Simulation summary

Within r2SCANh, Ba23PbMo8O48 in P1 is found to have an E_form of -2.7 eV atom⁻¹.
Within r2SCAN meta-GGA, triclinic KIr3Te8 in No. 2 is found to have an E_form of -0.4 eV atom⁻¹.
Within PET-OMat-S (machine-learned potential), trigonal In2Al6As7Sb in No. 156 is found to have an E_form of -0.3 eV atom⁻¹.
Within r2SCAN meta-GGA, rhombohedral Li2ZrWO6 in No. 146 is found to have an E_form of -2.8 eV atom⁻¹.
Within r2SCAN+U, monoclinic KNa2CaFe2(PO4)3 in No. 15 is found to have an E_form of -2.5 eV atom⁻¹.
orthorhombic Sr3Si2SnGe in No. 44 was studied in DFT (PBEsol), where its E_form equals -0.5 eV atom⁻¹.
monoclinic LiMg4RhF12 in No. 4 was studied in r2SCAN meta-GGA, where its E_form equals -3.3 eV atom⁻¹.
Within DFT (PBEsol), rhombohedral WTi2Si2C5 in No. 160 is found to have an E_form of 0.1 eV atom⁻¹.
CdGe3C2 in P3m1 was studied in r2SCAN meta-GGA, where its E_form equals 0.9 eV atom⁻¹.
tetragonal Sr2Rh4IrSb3 in No. 115 was studied in r2SCAN meta-GGA, where its E_form equals -0.6 eV atom⁻¹.
monoclinic ordered RhI2.5Br0.5 in No. 8 was studied in DFT-LDA, where its E_form equals -0.7 eV atom⁻¹.
Within r2SCAN+U, rhombohedral ZnMnSn2O6 in No. 146 is found to have an E_form of -1.9 eV atom⁻¹.
Within r2SCAN+rVV10, orthorhombic Hg2AsBr in No. 51 is found to have an E_form of -0.2 eV atom⁻¹.
TlTcBr6 in C2/m was studied in r2SCAN+rVV10, where its E_form equals -0.6 eV atom⁻¹.
monoclinic silver orthovanadate (Ag3VO4) in No. 15 was studied in r2SCAN meta-GGA, where its E_form equals -1.2 eV atom⁻¹.
Within MACE-MPA-0 (machine-learned potential), K2PdO2 in Cmc21 is found to have an E_form of -1.1 eV atom⁻¹.
Within r2SCAN+U, trigonal Ba2YV2F11 in No. 145 is found to have an E_form of -3.8 eV atom⁻¹.
Within r2SCAN+rVV10, Ba4Si2Te5Se3 in P1 is found to have an E_form of -1.5 eV atom⁻¹.
Within r2SCAN+U, orthorhombic Fe4O3F5 in No. 44 is found to have an E_form of -2.2 eV atom⁻¹.
cubic Fe15Pt in No. 221 was studied in r2SCAN meta-GGA, where its E_form equals -0.1 eV atom⁻¹.
Within r2SCAN meta-GGA, orthorhombic LiSrIn in No. 74 is found to have an E_form of -0.4 eV atom⁻¹.
LaRu2Zn3 in P6/mmm was studied in r2SCAN meta-GGA, where its E_form equals -0.2 eV atom⁻¹.
Ba3(BO3)2 in Pnnm was studied in r2SCAN meta-GGA, where its E_form equals -3.0 eV atom⁻¹.
KY(BH4)4 in Cmcm was studied in r2SCAN meta-GGA, where its E_form equals -0.4 eV atom⁻¹.